[r2SCAN+rVV10] C6H7NO2 (space group P-1): electron effective mass = 3.10 m0
[SCAN] tetragonal Ge2Si (space group No. 139), MoSi2-type before relaxation: formation enthalpy = 0.53 eV atom⁻¹
[r2SCAN with HSE06 band edges] rhombohedral Y4Ti3GeO14 (space group No. 166), F_O defect, 18h site at (0.14, 0.86, 0.69) (remark: further charges may be stable): zero-phonon energy for hole capture at a centre of charge 0 = 3.77 eV, lattice reorganization energy λ (h⁺ capture, initial q = 0) = 0.98 eV, mean energy of the phonons coupled to hole capture by a centre of charge 0 = 71 meV, lower limit of the Huang-Rhys parameter for hole capture at q = 0 = 13.8, classical energy barrier for hole capture by multiphonon emission at charge 0 = 2.00 eV, PL band maximum ħω_max for radiative capture of a VBM hole in charge state 0 = 2.80 eV
[r2SCAN meta-GGA] tetragonal Mg2Ir5GaB2 (space group No. 127): interband contribution to ε_2 at 3 eV = 12, interband contribution to ε_2 at 5 eV = 9.8
[a hydrogen-like model (on r2SCAN's band mass)] cubic InP (space group No. 216), Li_In defect (remark: a hydrogen-like estimate): acceptor level above the VBM = 0.04 eV, deepest defect level measured from the nearest band edge = 0.18 eV
[r2SCAN with HSE06 band edges] tetragonal ZrO2, Sc_Zr defect, growth conditions most conducive to defect formation: E_f(q = +1, E_F = E_VBM) = 0.11 eV, E_f(q = 0, E_F = E_VBM) = 2.00 eV, E_f(q = -1, E_F = E_VBM) = 2.88 eV
[r2SCAN meta-GGA] Zr2Pd4ZnAl (space group P-3m1): number of 4d electrons per zirconium atom in filled states = 2.9, occupied Zr 4d band center relative to the Fermi level = -2.50 eV, number of 4d electrons per palladium atom in filled states = 9.3, occupied Pd 4d band center relative to the Fermi level = -3.79 eV, number of 3d electrons per zinc atom in filled states = 10, occupied Zn 3d band center relative to the Fermi level = -7.39 eV
[r2SCAN+U] triclinic MgFeSn2O6 (space group No. 1), 300 K: phononic part of the thermal conductivity = 9.0 W/mK, κ_L (isotopically pure) = 9.1 W/mK, κ_lat (grain size 100 nm) = 5.0 W/mK, thermal diffusivity due to phonons = 3.3 mm²/s, volumetric heat capacity at constant volume = 2.76 MJ/(m³ K), heat-capacity-weighted phonon–phonon linewidth in per cent of frequency = 1.6
[r2SCAN meta-GGA] Ti6Si2P (space group P-62m): Ti–P nearest-neighbor distance = 2.44 Å, Ti–Si nearest-neighbor distance = 2.57 Å
[r2SCAN meta-GGA] melilite-type La2Be2GeO7 (remark: signs depend on the cell's orientation): piezoelectric strain coefficient d14 = 2.2 pC/N, piezoelectric strain coefficient d36 = 2.5 pC/N
[r2SCAN+rVV10] monoclinic CsFeZrSe3 (space group No. 11): EFG V_zz (Zr) = 2.03 ×10²¹ V/m², asymmetry parameter of the electric field gradient at Zr = 0.44, magnitude of C_Q(Zr) = 8.63 MHz, highest zero-field quadrupole resonance frequency of the Zr nuclei = 2.50 MHz
[optB88-vdW+U] rhombohedral TaV2MoO6 (space group No. 146), at 2.5 gigapascals (remark: doubtful: the run may have ended in a false, metastable or unconverged electronic or spin state): maximum spin magnetic moment on a single atom = 2.438 Bohr magnetons
[r2SCAN+U] triclinic CuCoP2O7 (space group No. 1) (remark: has imaginary modes): most negative phonon frequency = -51 cm^-1, max. phonon frequency = 1211 cm^-1, highest zone-center longitudinal optical phonon frequency = 1211 cm^-1
[MS-B86bl] Cs4Cu4TeSe3 (space group Cm) (remark: doubtful: it includes the strain energy of another functional's geometry): formation enthalpy = -0.70 eV atom⁻¹
[r2SCAN meta-GGA] tetragonal Rh5Cu2SiB2 (space group No. 127): atomic volume = 11.8 Å³ per atom
[r2SCAN+rVV10] K2NdSmS4 (space group P2/m): hole effective mass along b = 0.66 m0, effective hole mass parallel to a = 0.67 m0, effective mass of holes along c* = 3.3 m0